Calculated properties

At the GGA-PBE level, CdO in Fm-3m, No. 225 shows a density of states within about 0.2 eV of the Fermi level of 0.040 states/eV per atom. According to r²SCAN, PtSnO2 in R-3m has a resistivity times mean free path, ρλ (along c) of 57.66 10⁻¹⁶ Ω m². At the r²SCAN level, ZnGeS2 in Pnma, No. 62 shows an electronic permittivity of 6.84, a lowest optical vibration at Γ of 28 cm⁻¹ and a highest vibration at Γ, with the longitudinal shift of 378 cm⁻¹. At the GFN1-xTB (tight binding) level, hexagonal close-packed Ru (under 4.5 GPa pressure) shows a lowest optical phonon at the zone centre (negative if imaginary) of 165.3 cm⁻¹.